Computed values

Formula; Space group; System; Functional; Remark; Result
rhombohedral F6Ge4S; R3, rhombohedral; external pressure of 3 GPa; r2SCAN+D3(BJ); -; wavenumber of the lowest-lying optical phonon at the Brillouin zone centre (negative if imaginary) 73.03 cm^-1
hexagonal Ga2HfPt4Sc; P-6m2, hexagonal; -; r2SCAN; -; N(EF) 0.45 per eV per atom
Pb6CdSnSe8; P2/m; -1.5% uniaxial strain along [100], other dimensions held; BEEF-vdW; -; calculated direct gap Eg,dir 0.344 eV
rhombohedral BaO8P2Pd; R-3, rhombohedral; evaluated at temperature T = 600 K; r2SCAN; -; "grain-interior phonon thermal conductivity parallel to a at 100 nm grain size 2.6 W/m-K; intragrain lattice thermal conductivity along b for a grain size of 100 nm 2.6 W/m-K; intragrain lattice thermal conductivity along c for a grain size of 100 nm 1.3 W/m-K"
orthorhombic HfRuTi2; Immm, orthorhombic; -; r2SCAN; -; "magnitude of e²qQ/h at the Ti site 16.0 MHz; maximum titanium nuclear quadrupole resonance (NQR) frequency 3.41 MHz; electric field gradient (EFG) Vzz at ruthenium nuclei 2.29 ×10²¹ V/m²; (Vxx − Vyy)/Vzz at the Ru site 0.29; magnitude of e²qQ/h at the Ru site 25.5 MHz; maximum ruthenium nuclear quadrupole resonance (NQR) frequency 7.51 MHz"
cubic AsBaRb; F-43m, cubic; -; PBEsol; doubtful; "⟨ε∞⟩ 6.519; n_avg (long-wavelength limit, mean over directions) 2.553"
tetragonal Ni2Sn2Y; I4/mmm, tetragonal; -; r2SCAN; -; "Bader volume averaged over Y sites 17.2 Å³; Bader volume averaged over Ni sites 16.2 Å³; Bader volume averaged over Sn sites 24.0 Å³"
film of I4/mmm Ba2PbO4 (110) on Pm-3m KHgF3 (100), lattice match 4; -; -; r2SCAN+rVV10; -; "work of separation per unit area 1.58 J m-2; shortest nearest-neighbour distance across the interface 2.01 Å; dipole potential step across the interface 0.168 eV"